{"formula": "Rb5Cl2F3", "sg": "C2/m, No. 12", "xc": "r2SCAN+rVV10", "mean Bader charge (Rb) [e]": 0.87, "mean Bader charge (Cl) [e]": -0.85, "mean Bader charge (F) [e]": -0.88}
{"formula": "TaVMo2B4", "sg": "Amm2, No. 38", "xc": "r2SCAN", "mean Bader charge (Ta) [e]": 1.34, "mean Bader charge (V) [e]": 1.16, "mean Bader charge (Mo) [e]": 0.59, "mean Bader charge (B) [e]": -0.92}
{"formula": "Ba3WO6", "sg": "P21/c", "xc": "r2SCAN", "mean Bader charge (Ba) [e]": 1.58, "mean Bader charge (W) [e]": 3.14, "mean Bader charge (O) [e]": -1.31}
{"formula": "MgIr4B3", "sg": "Pmmm, No. 47", "xc": "r2SCAN", "mean Bader charge (Mg) [e]": 1.62, "mean Bader charge (Ir) [e]": -0.60, "mean Bader charge (B) [e]": 0.26}
{"formula": "Ba4Ti3O10", "sg": "I4/mmm, No. 139", "xc": "r2SCAN", "mean Bader charge (Ba) [e]": 1.56, "mean Bader charge (Ti) [e]": 2.31, "mean Bader charge (O) [e]": -1.32}
{"formula": "KWCl6", "sg": "C2/c", "xc": "r2SCAN+U+rVV10", "mean Bader charge (K) [e]": 0.90, "mean Bader charge (W) [e]": 2.38, "mean Bader charge (Cl) [e]": -0.55}
{"formula": "Hf3Ti4Bi2", "sg": "C2/m, No. 12", "xc": "r2SCAN", "mean Bader charge (Hf) [e]": 0.13, "mean Bader charge (Ti) [e]": 0.57, "mean Bader charge (Bi) [e]": -1.34}
{"formula": "Cd2MnTe3", "sg": "P3m1", "xc": "r2SCAN+rVV10", "mean Bader charge (Cd) [e]": 0.60, "mean Bader charge (Mn) [e]": 0.98, "mean Bader charge (Te) [e]": -0.73}
{"formula": "YMg6Zr", "sg": "P4/mmm, No. 123", "xc": "r2SCAN", "mean Bader charge (Y) [e]": 0.91, "mean Bader charge (Mg) [e]": 0.37, "mean Bader charge (Zr) [e]": -3.14}
{"formula": "C4H12N12Na2O6", "sg": "C2/m, No. 12", "xc": "r2SCAN+rVV10", "mean Bader charge (Na) [e]": 0.89, "mean Bader charge (C) [e]": 1.08, "mean Bader charge (O) [e]": -1.28, "mean Bader charge (N) [e]": -0.49, "mean Bader charge (H) [e]": 0.62}
{"formula": "Pd4PtAg", "sg": "Fddd, No. 70", "xc": "r2SCAN", "mean Bader charge (Pd) [e]": 0.01, "mean Bader charge (Pt) [e]": -0.24, "mean Bader charge (Ag) [e]": 0.19}
{"formula": "SrGaGeH", "sg": "P3m1", "xc": "r2SCAN", "mean Bader charge (Sr) [e]": 1.43, "mean Bader charge (Ga) [e]": 0.24, "mean Bader charge (Ge) [e]": -1.06, "mean Bader charge (H) [e]": -0.61}
{"formula": "Pt2In3", "sg": "P-3m1, No. 164", "xc": "r2SCAN", "mean Bader charge (Pt) [e]": -1.15, "mean Bader charge (In) [e]": 0.77}
{"formula": "Y8Ge3SbTe4", "sg": "R-3m, No. 166", "xc": "r2SCAN+rVV10", "mean Bader charge (Y) [e]": 1.73, "mean Bader charge (Ge) [e]": -2.12, "mean Bader charge (Sb) [e]": -1.81, "mean Bader charge (Te) [e]": -1.42}
{"formula": "Sc3In2Al", "sg": "P4/mmm, No. 123", "xc": "r2SCAN", "mean Bader charge (Sc) [e]": 1.26, "mean Bader charge (In) [e]": -1.20, "mean Bader charge (Al) [e]": -1.36}
{"formula": "Cs6AlAs3", "sg": "P21/m, No. 11", "xc": "r2SCAN+rVV10", "mean Bader charge (Cs) [e]": 0.67, "mean Bader charge (Al) [e]": 1.72, "mean Bader charge (As) [e]": -1.90}
{"formula": "CsCuPdF5", "sg": "Imma, No. 74", "xc": "r2SCAN+U", "mean Bader charge (Cs) [e]": 0.94, "mean Bader charge (Cu) [e]": 1.48, "mean Bader charge (Pd) [e]": 1.09, "mean Bader charge (F) [e]": -0.70}
{"formula": "Y2CoPt", "sg": "Amm2", "xc": "r2SCAN", "mean Bader charge (Y) [e]": 1.62, "mean Bader charge (Co) [e]": -1.16, "mean Bader charge (Pt) [e]": -2.07}
{"formula": "SrCaIrGa", "sg": "R3m, No. 160", "xc": "r2SCAN+rVV10", "mean Bader charge (Sr) [e]": 1.11, "mean Bader charge (Ca) [e]": 0.96, "mean Bader charge (Ir) [e]": -2.01, "mean Bader charge (Ga) [e]": -0.06}
{"formula": "PrAg2Ge2", "sg": "I4/mmm, No. 139", "xc": "r2SCAN", "mean Bader charge (Pr) [e]": 1.57, "mean Bader charge (Ag) [e]": -0.25, "mean Bader charge (Ge) [e]": -0.53}
{"formula": "Sr2Au6Ga", "sg": "Fm-3m, No. 225", "xc": "r2SCAN", "mean Bader charge (Sr) [e]": 1.48, "mean Bader charge (Au) [e]": -0.62, "mean Bader charge (Ga) [e]": 0.75}
{"formula": "Mn2TaSi", "sg": "Fm-3m", "xc": "r2SCAN", "mean Bader charge (Mn) [e]": -0.24, "mean Bader charge (Ta) [e]": 0.91, "mean Bader charge (Si) [e]": -0.44}
{"formula": "Mg3Au4In4", "sg": "Immm, No. 71", "xc": "r2SCAN", "mean Bader charge (Mg) [e]": 1.59, "mean Bader charge (Au) [e]": -1.52, "mean Bader charge (In) [e]": 0.33}
{"formula": "LiPuO2(PO4)", "sg": "P-1", "xc": "r2SCAN+U", "mean Bader charge (Li) [e]": 0.92, "mean Bader charge (Pu) [e]": 2.83, "mean Bader charge (P) [e]": 3.88, "mean Bader charge (O) [e]": -1.27}
{"formula": "Mg2Zr3Au3", "sg": "P63/mcm", "xc": "r2SCAN", "mean Bader charge (Mg) [e]": 1.56, "mean Bader charge (Zr) [e]": 1.42, "mean Bader charge (Au) [e]": -2.46}
{"formula": "Hf3Pt12Al", "sg": "P4/mmm", "xc": "r2SCAN", "mean Bader charge (Hf) [e]": 2.00, "mean Bader charge (Pt) [e]": -0.67, "mean Bader charge (Al) [e]": 2.08}
{"formula": "Ga2Al4O9", "sg": "P-3c1, No. 165", "xc": "r2SCAN", "mean Bader charge (Ga) [e]": 2.01, "mean Bader charge (Al) [e]": 2.59, "mean Bader charge (O) [e]": -1.60}
{"formula": "CeMg2Rh3", "sg": "P-3m1", "xc": "r2SCAN", "mean Bader charge (Ce) [e]": 1.25, "mean Bader charge (Mg) [e]": 1.57, "mean Bader charge (Rh) [e]": -1.46}
{"formula": "Tb2Os3Si5", "sg": "P4/mnc, No. 128", "xc": "r2SCAN", "mean Bader charge (Tb) [e]": 1.57, "mean Bader charge (Os) [e]": -1.48, "mean Bader charge (Si) [e]": 0.26}
{"formula": "Na7H5O", "sg": "Cmcm", "xc": "r2SCAN", "mean Bader charge (Na) [e]": 0.82, "mean Bader charge (O) [e]": -1.64, "mean Bader charge (H) [e]": -0.82}
{"formula": "MnRh2Se4", "sg": "Fd-3m", "xc": "r2SCAN", "mean Bader charge (Mn) [e]": 1.08, "mean Bader charge (Rh) [e]": 0.38, "mean Bader charge (Se) [e]": -0.46}
{"formula": "CuIn3Ga3Ge2", "sg": "P-62m, No. 189", "xc": "r2SCAN", "mean Bader charge (Cu) [e]": -0.41, "mean Bader charge (In) [e]": 0.39, "mean Bader charge (Ga) [e]": 0.10, "mean Bader charge (Ge) [e]": -0.53}